Calculated properties

Within SCAN+rVV10, a neutral Rh vacancy in RhScLaSi2 (space group No. 119) (25-atom cell, from the pure elements) (remark: doubtful: it includes the strain energy of another functional's geometry) is found to have a formation energy E_f of 2.72 eV. CoGeTe (space group No. 61) was studied in DFT (r2SCAN), where its D_calc equals 8.08 g/cm³, its E_compound − E_competing phases equals 18 meV/atom and its cohesion energy equals 3.75 eV atom⁻¹. Within HSE06 + spin-orbit coupling, negative charge carriers (e⁻) in InSb2Se (space group No. 12) is found to have a Seebeck coefficient at 600 K and a carrier concentration of 1e+18 cm⁻³ of 1 uV/K, a Seebeck coefficient at 600 K and a carrier concentration of 1e+19 cm⁻³ of -155 uV/K, a Seebeck coefficient at 600 K and a carrier concentration of 1e+20 cm⁻³ of -164 uV/K and a Seebeck coefficient at 600 K and a carrier concentration of 1e+21 cm⁻³ of -69 uV/K. Zr2HfAs2 (space group No. 127) was studied in DFT (r2SCAN), where its real part of the dielectric function at 633 nm equals 1.6 and its imaginary permittivity ε″ at 633 nm equals 16.